DFT results

r2SCAN+rVV10 predicts that mitrofanovite Pt3Te4 in R-3m has a lattice vibrational entropy at 50 K of 37.1 J/(mol K), a lattice vibrational entropy at 100 K of 108.5 J/(mol K), a lattice vibrational entropy at 200 K of 212.1 J/(mol K), a lattice vibrational entropy at 298 K of 278.6 J/(mol K), a lattice vibrational entropy at 600 K of 398.3 J/(mol K) and a lattice vibrational entropy at 1000 K of 487.2 J/(mol K).
r2SCAN+rVV10 predicts that Hg3Te2S in Cmc21 has a lattice vibrational entropy at 50 K of 93.6 J/(mol K), a lattice vibrational entropy at 100 K of 165.0 J/(mol K), a lattice vibrational entropy at 200 K of 256.2 J/(mol K), a lattice vibrational entropy at 298 K of 313.2 J/(mol K), a lattice vibrational entropy at 600 K of 415.8 J/(mol K) and a lattice vibrational entropy at 1000 K of 492.0 J/(mol K).
DFT (r2SCAN) predicts that LiAl(CN2)2 in Pbcn has a lattice vibrational entropy at 50 K of 2.4 J/(mol K), a lattice vibrational entropy at 100 K of 16.8 J/(mol K), a lattice vibrational entropy at 200 K of 61.6 J/(mol K), a lattice vibrational entropy at 298 K of 104.8 J/(mol K), a lattice vibrational entropy at 600 K of 206.4 J/(mol K) and a lattice vibrational entropy at 1000 K of 294.4 J/(mol K).
DFT (r2SCAN) gives La5Ta2O12 in C2/m a lattice vibrational entropy at 50 K of 34 J/(mol K), a lattice vibrational entropy at 100 K of 120 J/(mol K), a lattice vibrational entropy at 200 K of 294 J/(mol K), a lattice vibrational entropy at 298 K of 439 J/(mol K), a lattice vibrational entropy at 600 K of 735 J/(mol K) and a lattice vibrational entropy at 1000 K of 969 J/(mol K).
DFT (r2SCAN) gives KTe3O6F in R-3 a lattice vibrational entropy at 50 K of 35 J/(mol K), a lattice vibrational entropy at 100 K of 96 J/(mol K), a lattice vibrational entropy at 200 K of 202 J/(mol K), a lattice vibrational entropy at 298 K of 285 J/(mol K), a lattice vibrational entropy at 600 K of 455 J/(mol K) and a lattice vibrational entropy at 1000 K of 590 J/(mol K).
DFT (r2SCAN) gives Mg2RhIrO6 in R3 a lattice vibrational entropy at 50 K of 6 J/(mol K), a lattice vibrational entropy at 100 K of 30 J/(mol K), a lattice vibrational entropy at 200 K of 99 J/(mol K), a lattice vibrational entropy at 298 K of 164 J/(mol K), a lattice vibrational entropy at 600 K of 312 J/(mol K) and a lattice vibrational entropy at 1000 K of 433 J/(mol K).
DFT (r2SCAN) predicts that Ca3UO6 in R-3 has a lattice vibrational entropy at 50 K of 11 J/(mol K), a lattice vibrational entropy at 100 K of 46 J/(mol K), a lattice vibrational entropy at 200 K of 133 J/(mol K), a lattice vibrational entropy at 298 K of 207 J/(mol K), a lattice vibrational entropy at 600 K of 362 J/(mol K) and a lattice vibrational entropy at 1000 K of 485 J/(mol K).
r2SCAN+U gives LiNi2P3O10 in P21/m a lattice vibrational entropy at 50 K of 10 J/(mol K), a lattice vibrational entropy at 100 K of 50 J/(mol K), a lattice vibrational entropy at 200 K of 150 J/(mol K), a lattice vibrational entropy at 298 K of 240 J/(mol K), a lattice vibrational entropy at 600 K of 453 J/(mol K) and a lattice vibrational entropy at 1000 K of 638 J/(mol K).
DFT (r2SCAN) predicts that Cu4P3Se4 in P-1 has a lattice vibrational entropy at 50 K of 58 J/(mol K), a lattice vibrational entropy at 100 K of 147 J/(mol K), a lattice vibrational entropy at 200 K of 286 J/(mol K), a lattice vibrational entropy at 298 K of 382 J/(mol K), a lattice vibrational entropy at 600 K of 564 J/(mol K) and a lattice vibrational entropy at 1000 K of 703 J/(mol K).
r2SCAN+rVV10 predicts that NaOH·H2O in Pbca has a lattice vibrational entropy at 50 K of 6.0 J/(mol K), a lattice vibrational entropy at 100 K of 23.4 J/(mol K), a lattice vibrational entropy at 200 K of 59.4 J/(mol K), a lattice vibrational entropy at 298 K of 87.6 J/(mol K), a lattice vibrational entropy at 600 K of 152.4 J/(mol K) and a lattice vibrational entropy at 1000 K of 210.0 J/(mol K). Experimentally, it has a standard entropy of 100 J/(mol K) for NaOH(H2O) (298 K).
DFT (r2SCAN) gives LiBa2ReN4 in P21/m a lattice vibrational entropy at 50 K of 23.2 J/(mol K), a lattice vibrational entropy at 100 K of 65.6 J/(mol K), a lattice vibrational entropy at 200 K of 139.2 J/(mol K), a lattice vibrational entropy at 298 K of 196.0 J/(mol K), a lattice vibrational entropy at 600 K of 316.0 J/(mol K) and a lattice vibrational entropy at 1000 K of 412.0 J/(mol K).
r2SCAN+rVV10 gives CdI2 in P-3m1 a lattice vibrational entropy at 50 K of 37.8 J/(mol K), a lattice vibrational entropy at 100 K of 78.6 J/(mol K), a lattice vibrational entropy at 200 K of 126.9 J/(mol K), a lattice vibrational entropy at 298 K of 156.3 J/(mol K), a lattice vibrational entropy at 600 K of 208.2 J/(mol K) and a lattice vibrational entropy at 1000 K of 246.3 J/(mol K). Experimentally, CdI2 (CdI2 type, P-3m1) has a standard entropy of 38.5 cal/(mol K) (298 K).
DFT (r2SCAN) predicts that Y3Al5S12 in Ia-3d has a lattice vibrational entropy at 50 K of 30 J/(mol K), a lattice vibrational entropy at 100 K of 130 J/(mol K), a lattice vibrational entropy at 200 K of 340 J/(mol K), a lattice vibrational entropy at 298 K of 502 J/(mol K), a lattice vibrational entropy at 600 K of 826 J/(mol K) and a lattice vibrational entropy at 1000 K of 1074 J/(mol K).
DFT (r2SCAN) predicts that SrTi4(PO4)6 in R-3 has a lattice vibrational entropy at 50 K of 42 J/(mol K), a lattice vibrational entropy at 100 K of 136 J/(mol K), a lattice vibrational entropy at 200 K of 357 J/(mol K), a lattice vibrational entropy at 298 K of 556 J/(mol K), a lattice vibrational entropy at 600 K of 1022 J/(mol K) and a lattice vibrational entropy at 1000 K of 1424 J/(mol K).
DFT (r2SCAN) gives Al2GeO4 in Ama2 a lattice vibrational entropy at 50 K of 7.0 J/(mol K), a lattice vibrational entropy at 100 K of 28.0 J/(mol K), a lattice vibrational entropy at 200 K of 74.9 J/(mol K), a lattice vibrational entropy at 298 K of 117.6 J/(mol K), a lattice vibrational entropy at 600 K of 215.6 J/(mol K) and a lattice vibrational entropy at 1000 K of 298.9 J/(mol K).
DFT (r2SCAN) gives Ba2H3Br in P-3m1 a lattice vibrational entropy at 50 K of 30.0 J/(mol K), a lattice vibrational entropy at 100 K of 70.2 J/(mol K), a lattice vibrational entropy at 200 K of 122.4 J/(mol K), a lattice vibrational entropy at 298 K of 160.2 J/(mol K), a lattice vibrational entropy at 600 K of 243.0 J/(mol K) and a lattice vibrational entropy at 1000 K of 313.8 J/(mol K).